Calculations on TaRuPtCu (space group F-43m) with r2SCAN yield a reflectivity for light of wavelength 450 nm of 57 %, a reflectivity for light of wavelength 550 nm of 49 %, a reflectivity for light of wavelength 633 nm of 51 % and a reflectivity for light of wavelength 650 nm of 51 %. Calculations on LaSc2O4 (space group Fd-3m) with r2SCAN yield a reflectivity for light of wavelength 450 nm of 7 %, a reflectivity for light of wavelength 550 nm of 4 %, a reflectivity for light of wavelength 633 nm of 2 % and a reflectivity for light of wavelength 650 nm of 2 %.